DFT results

Formula; Symmetry; Functional; Result
VInCaF₆; P312, No. 149; SevenNet-l3i5 (machine-learned potential); "volume of the conventional unit cell 170.8 Å³; number of formula units Z 1"
Al₄NiPt₃; R3, No. 146; PET-OMAD-S (machine-learned potential); "volume of the unit cell (hexagonal axes) 333.2 Å³; number of atoms in the cell 24"
Pd₆NiCo₂; Fmmm, No. 69; r2SCAN; "conventional cell volume 495.4 Å³; number of atoms in the cell 36; volume per atom 13.76 Å³"
Al₃YN₄; Cm, No. 8; r2SCAN; "conventional cell volume 195.5 Å³; number of formula units Z 2; volume per atom 12.22 Å³"
Ni₂La₂Ca; P2/m, No. 10; MACE-MPA-0 (machine-learned potential); "unit-cell volume 133.2 Å³; number of atoms in the cell 5; volume per atom 26.64 Å³"
TaMgLaCaO₆; P2₁, No. 4; r2SCAN+rVV10; "unit cell volume 244.0 Å³; number of formula units Z 2"
3R-silver indium oxide; -; PBEsol+D3(BJ); "unit cell volume (hexagonal axes) 175.0 Å³; number of formula units Z 3"
TaW₇; P-4m2, No. 115; PET-MAD-S 1.6 (machine-learned potential); "volume of the conventional unit cell (Z = 1) 131.3 Å³; volume per atom 16.42 Å³"